First-principles data

When I41/amd TbVO4(110) on I-42d SiO2(001) is calculated with r²SCAN+rVV10, the shortest film–substrate distance is 1.64 Å. When the Ag(111)/BaB2Se6(001) interface is calculated with r²SCAN+rVV10, the shortest film–substrate distance is 2.66 Å and the potential step due to the interface dipole is -0.118 eV.